DFT results

1. N<sub>2</sub>TiV<sub>2</sub>Zr (Pm, No. 6): PET-OMat-S (machine-learned potential) unit-cell volume (6 atoms) 74.17 Å³, volume per atom 12.36 Å³
2. Ge<sub>2</sub>O<sub>8</sub>TiZr (Immm, No. 71): rigid-ion Morse (force field) unit-cell volume 252.8 Å³, number of atoms in the cell 24